DFT results

Formula, Symmetry, Method, Remark, Result
AgBi4F13, I-4, r²SCAN, -, elastic stiffness C16 2.9 GPa
HoN2Tb, R-3m, r²SCAN, 4f levels left out, energy above the ground-state hull 3 meV per atom; density ρ 10 g cm⁻³